First-principles data

Formula; Symmetry; Theory; Result
CGe2Pb4Si; I-42m; r²SCAN; unit cell volume (Z = 2) 443.7 Å³
BaMg4Ga2Si (barium magnesium gallium silicide); P4/mmm, No. 123; PET-OMAD-S (machine-learned potential); "unit cell volume 188.1 Å³; number of formula units Z 1; volume per atom 23.51 Å³"
ScMnSi (scandium manganese silicide); P-62m, No. 189; r²SCAN; "unit cell volume 148.1 Å³; number of formula units Z 3"
Zr-Zn-Ga compound Zr2Zn2Ga; P4/mbm, No. 127; r²SCAN; "unit cell volume 178.7 Å³; number of atoms in the cell 10"
AgVP2O7; P21/c; r2SCAN+U; cell volume V (44 atoms) 527.1 Å³
2H-WTe2; P63/mmc, No. 194; r2SCAN+rVV10; "unit-cell volume 154.1 Å³; number of formula units Z 2"
3R-NbS2; -; vdW-DF3-opt2; cell volume V (hexagonal axes, Z = 3) 171.8 Å³
CaCu2F11; I4/mcm; r²SCAN; "volume of the unit cell 757.7 Å³; number of formula units Z 4"
W2ReCN2; P4/mmm; r²SCAN; volume of the conventional unit cell (6 atoms) 69.42 Å³
CsCeBeSe4 (cesium cerium beryllium selenide); P21/m, No. 11; r2SCAN+rVV10; cell volume (Z = 2) 391.2 Å³
Zr2WSi2; P4/mbm; PBEsol; volume of the unit cell (10 atoms) 166.8 Å³
B3 BeSe; -; MS2; "volume of the unit cell 136.3 Å³; number of formula units Z 4"
CaC2-type SrC2; -; LDA; "cell volume 106.9 Å³; number of atoms in the cell 6; volume per atom 17.82 Å³"
La-Ir compound LaIr; P63/mmc, No. 194; PBEsol+U; "cell volume (Z = 2) 97.11 Å³; volume per atom 24.28 Å³"
Br7 I3 Pb7 S2; Pm, No. 6; PBE; "unit cell volume 697.3 Å³; number of atoms in the cell 19"
wurtzite ZnS; P63mc; SG4; cell volume V (4 atoms) 76.88 Å³